First-principles data

SevenNet-l3i5 (machine-learned potential) run on Hf2Mn2Zn (#71) (remark: doubtful: it relaxed to a cell whose proportions differ from the given one's by over 8%) finished: unit cell volume (10 atoms) = 158.4 Å³
HSE06 hybrid DFT run on Cd3BeTe4 (P-43m) finished: unit cell volume (Z = 1) = 253.4 Å³
HSE06 hybrid DFT run on Cs2RuF2I4 (I4/mmm) finished: unit cell volume = 745.2 Å³, number of formula units Z = 2, volume per atom = 41.40 Å³
DFT (PBE) run on skutterudite rhodium triarsenide finished: unit cell volume (Z = 8) = 628.2 Å³, volume per atom = 19.63 Å³
SevenNet-l3i5 (machine-learned potential) run on Sr2TiGeO6 (#225) finished: unit cell volume (40 atoms) = 472.6 Å³, volume per atom = 11.82 Å³
r2SCAN meta-GGA run on CaCdMn8As4 (#10) (remark: doubtful: the cells may be in different spin or electronic states, so their differences needn't come from the stated change) finished: unit cell volume = 261.7 Å³, number of formula units Z = 1, volume per atom = 18.70 Å³
r2SCAN meta-GGA run on KNa8Tl4 (#139) finished: unit cell volume = 838.2 Å³, number of atoms in the cell = 26
r2SCAN meta-GGA run on NbNi4Ge2 (#136) finished: unit cell volume (Z = 2) = 177.2 Å³
DFT (PBEsol) run on Al2Ga3N3As2 (#5) finished: unit cell volume (20 atoms) = 297.2 Å³
DFT (PBEsol) run on Sr2ScNbO6 (C2/m) finished: unit cell volume (Z = 2) = 259.1 Å³
MACE-MPA-0 (machine-learned potential) run on yttrium orthotantalate (#65) finished: unit cell volume (Z = 2) = 163.1 Å³
DFT (PBEsol) run on CaZrN2 (#129) finished: unit cell volume = 126.2 Å³, number of atoms in the cell = 8
SevenNet-0 (machine-learned potential) run on hexagonal close-packed elemental lithium finished: unit cell volume (2 atoms) = 40.26 Å³
PET-OMAD-S (machine-learned potential) run on hafnium zirconate (#65) finished: unit cell volume = 150.5 Å³, number of atoms in the cell = 12, volume per atom = 12.54 Å³
DFT (PBEsol) run on Pb4GeCSn2 (#160) finished: unit cell volume (hexagonal axes) = 757.5 Å³, number of atoms in the cell = 24, volume per atom = 31.56 Å³
r2SCAN meta-GGA run on TaNbW2 (#225) finished: unit cell volume = 268.8 Å³, number of formula units Z = 4